First-principles data

Crystal	Symmetry	Theory	Elastic stiffness constant C44 [GPa]	Elastic stiffness constant C55 [GPa]	Elastic stiffness constant C66 [GPa]	Elastic stiffness constant C15 [GPa]	Elastic stiffness constant C25 [GPa]	Elastic stiffness constant C35 [GPa]
MgSrB2O5	#14	r2SCAN	66.3	26.7	19.3	-3.7	-9.4	-1.1